Computed values

compound & symmetry & system & functional & result \\
\hline
orthorhombic IrRhNi$_{2}$ & Pmm2 & - & r2SCAN & ΔE$_{hull}$ 52 meV per atom; crystal binding energy relative to isolated atoms 5.43 eV atom⁻¹; DOS at the Fermi level 1.15 per eV per atom; bare Sommerfeld coefficient 10.80 mJ/(mol K²); mass per unit volume 13.79 g/cm3; DFT+SOC formation energy 0.027 eV atom⁻¹ \\
ScIn2AlN4 & I-4 & - & PBEsol & wavenumber of the lowest-lying optical phonon at the Brillouin zone centre (negative if imaginary) 136.9 cm-1; orientationally averaged electronic relative permittivity ε$_{r}$,∞ 6.569; mean linear thermal expansivity at 300 K 3.369 ppm/°C; overall Grueneisen parameter (T = 300 K) 0.697; isobaric heat capacity C$_{p}$ at T = 300 K 147.44 J/(mol K); absolute entropy at 298.15 K 144.96 J/(mol K) \\
orthorhombic YbTm$_{2}$Se$_{4}$ & Pnma & - & r2SCAN+rVV10 & ΔE$_{hull}$ 0.0 meV per atom; DOS at the Fermi level 0.34 per eV per atom; bare Sommerfeld coefficient 5.67 mJ/(mol K²); mass per unit volume 7.80 g/cm3 \\
orthorhombic PdLa$_{2}$Si & Amm2 & - & r2SCAN & ΔE$_{hull}$ 25 meV per atom; crystal binding energy relative to isolated atoms 4.97 eV atom⁻¹; DOS at the Fermi level 0.48 per eV per atom; bare Sommerfeld coefficient 4.56 mJ/(mol K²); mass per unit volume 6.51 g/cm3 \\
tetragonal CuAg$_{3}$S$_{2}$ & I4$_{1}$/a & - & r2SCAN & constant-volume heat capacity at 50 K 75.6 J/(mol K); constant-volume heat capacity at 100 K 107.4 J/(mol K); constant-volume heat capacity at 200 K 133.8 J/(mol K); constant-volume heat capacity at 298 K 141.6 J/(mol K); constant-volume heat capacity at 600 K 147.6 J/(mol K); constant-volume heat capacity at 1000 K 148.8 J/(mol K) \\
tetragonal In$_{2}$Pt$_{4}$Pd$_{2}$B & I4/mmm & - & r2SCAN & ΔE$_{hull}$ 0.0 meV per atom; crystal binding energy relative to isolated atoms 5.18 eV atom⁻¹; DOS at the Fermi level 0.28 per eV per atom; bare Sommerfeld coefficient 5.94 mJ/(mol K²); mass per unit volume 14.83 g/cm3; DFT+SOC formation energy -0.493 eV atom⁻¹ \\
ScHfPTe & R3m & - & r2SCAN & ΔE$_{hull}$ 100 meV per atom; crystal binding energy relative to isolated atoms 5.34 eV atom⁻¹; DOS at the Fermi level 0.13 per eV per atom; bare Sommerfeld coefficient 1.24 mJ/(mol K²); mass per unit volume 7.44 g/cm3; DFT+SOC formation energy -1.327 eV atom⁻¹ \\
rhombohedral CrW$_{3}$ZrN$_{5}$ & R3m & with the lattice vectors of ZrNb$_{3}$CrN$_{5}$ & PBEsol+DMFT & coefficient of the T-linear term in the electronic heat capacity 7.03 mJ/(mol K²) \\
monoclinic WV$_{2}$ & C2/m & - & PBEsol+DMFT & coefficient of the T-linear term in the electronic heat capacity 9.753 mJ/(mol K²) \\
cubic GaPdRhTi & F-43m & - & PBEsol+DMFT & coefficient of the T-linear term in the electronic heat capacity 9.308 mJ/(mol K²) \\
cubic ZnNi$_{4}$Sc & F-43m & - & PBEsol+DMFT & coefficient of the T-linear term in the electronic heat capacity 12.132 mJ/(mol K²) \\
orthorhombic AgPt$_{2}$PdO$_{6}$ & Cmmm & biaxially strained by +2.4% in the (001) plane & PBEsol+DMFT & coefficient of the T-linear term in the electronic heat capacity 13.99 mJ/(mol K²) \\
hexagonal PdHf$_{2}$P$_{2}$ & P6$_{3}$/mmc & - & r2SCAN & ΔE$_{hull}$ 112 meV per atom; crystal binding energy relative to isolated atoms 5.85 eV atom⁻¹; DOS at the Fermi level 0.18 per eV per atom; bare Sommerfeld coefficient 2.05 mJ/(mol K²); mass per unit volume 10.31 g/cm3; DFT+SOC formation energy -1.127 eV atom⁻¹ \\
orthorhombic Mg$_{5}$B$_{3}$O$_{9}$F & Pnma & - & r2SCAN & constant-volume heat capacity at 50 K 13 J/(mol K); constant-volume heat capacity at 100 K 79 J/(mol K); constant-volume heat capacity at 200 K 209 J/(mol K); constant-volume heat capacity at 298 K 286 J/(mol K); constant-volume heat capacity at 600 K 385 J/(mol K); constant-volume heat capacity at 1000 K 423 J/(mol K) \\
monoclinic Ru$_{4}$Bi$_{3}$SrO$_{14}$ & C2 & - & r2SCAN & ΔE$_{hull}$ 0.0 meV per atom; crystal binding energy relative to isolated atoms 4.78 eV atom⁻¹; DOS at the Fermi level 0.21 per eV per atom; bare Sommerfeld coefficient 11.0 mJ/(mol K²); mass per unit volume 8.01 g/cm3; DFT+SOC formation energy -1.370 eV atom⁻¹ \\
hexagonal Zn$_{2}$Sc & P6$_{3}$/mmc & - & r2SCAN & S$_{vib}$ at 50 K 8.4 J/(mol K); S$_{vib}$ at 100 K 33.6 J/(mol K); S$_{vib}$ at 200 K 75.6 J/(mol K); S$_{vib}$ at 298 K 103.5 J/(mol K); S$_{vib}$ at 600 K 154.5 J/(mol K); S$_{vib}$ at 1000 K 192.3 J/(mol K) \\